DFT results

| crystal | symmetry | case | lab value | theory | remark | result |
|---|---|---|---|---|---|---|
| CuLaPt₄ | No. 187 | - | - | DFT (r2SCAN) | - | electrons per atom (filled shells, Cu 3d) 9.7; band centre from the Fermi level (filled shells, Cu 3d) -2.76 eV |
| CdCuF₆Na₂ | No. 14 | - | - | r2SCAN+U | - | quadrupole coupling size (Cu) 133 MHz; highest NQR line (Cu) 66.3 MHz; field gradient Vzz (Cd) -7.21 ×10²¹ V/m²; field gradient's asymmetry (Cd) 0.47 |
| GeIn₅ | - | thin film exposing the (010) face, about 8 Å thick, with Sn for the outermost In | - | SG4 | doubtful | work function 3.66 eV |
| Bf-BTi | - | - | BTi (Pnma): linear thermal expansion coefficient = 8.6 10⁻⁶/K | DFT (r2SCAN) | - | share of the positive part of the expansion at 300 K that modes with a negative Grüneisen parameter cancel, by r2SCAN 0.00 %; mean linear thermal expansion at 300 K in the full quasi-harmonic approximation by r2SCAN 6.1 10⁻⁶/K; thermal stress on silicon for each kelvin (from the expansion by r2SCAN) 1.80 MPa/K |
| CaHf3S6 | I41/amd | (001) surface | - | r2SCAN+rVV10 | - | work function 4.08 eV |
| Zr2Sn3S7Se3 | Cm | sheet, 1 layer | - | MACE-MPA-0+D3(BJ) (machine-learned potential) | - | cleavage energy 0.40 J/m2 |
| MnNbOF₅·4H₂O | No. 4 | - | - | r2SCAN+U+rVV10 | - | volume 9.9 Å³/atom |
| B₂Cu₂N₃Y₃ | No. 139 | - | - | DFT (r2SCAN) | - | reflectance (450 nm) 23 %; reflectance (550 nm) 22 %; reflectance (633 nm) 38 %; reflectance (650 nm) 42 % |
| ordered Mg₀.₁₂₅Cd₀.₈₇₅Te | No. 216 | Dy_Cd center, site 4b at 0.5 0.5 0.5, in the growth that favours it most | - | r2SCAN+rVV10 with HSE06 band edges | further charges may be stable | formation energy with Fermi level in mid gap 0.86 eV |
| AgHf₂ | No. 65 | - | - | mTASK | - | density of states within about 0.2 eV of the Fermi level 1.043 states/eV per atom |
| Cs₂P₂Se₆ | No. 71 | - | - | r2SCAN+rVV10 | - | mean Bader basin volume (Cs) 36.6 Å³; mean Bader basin volume (P) 15.5 Å³; mean Bader basin volume (Se) 36.2 Å³ |
| cubic Rb₂PbCl₆(100)/HfO₂(010) (Pbca) | - | - | - | r2SCAN+rVV10 | - | work of separation 0.410 J/m²; shortest distance across 2.67 Å; interface dipole -1.93 eV |
| AlScSe₃ | No. 40 | - | - | r2SCAN + SOC | - | undoped conductivity over relaxation time (a, 900 K) 0.00035 ×10¹⁸ per Ω m s; undoped conductivity over relaxation time (b, 900 K) 1.5e-05 ×10¹⁸ per Ω m s; undoped conductivity over relaxation time (c, 900 K) 9.3e-05 ×10¹⁸ per Ω m s |
| F₁₁Ni₆O | No. 38 | - | - | r2SCAN+U | - | elastic constant (C44) 12.3 GPa; elastic constant (C55) 47.0 GPa; elastic constant (C66) 44.7 GPa |
| AuPt₂Zn₅ | No. 139 | - | - | r2SCAN+rVV10+SOC | - | density of states within about 0.4 eV of the Fermi level 0.261 states/eV per atom |
| F₆Hg₃S₂Si | No. 164 | - | - | r2SCAN+rVV10 | - | field gradient's asymmetry (Si) 0.00; field gradient Vzz (S) -5.79 ×10²¹ V/m²; field gradient's asymmetry (S) 0.00; quadrupole coupling size (S) 9.71 MHz; highest NQR line (S) 4.86 MHz |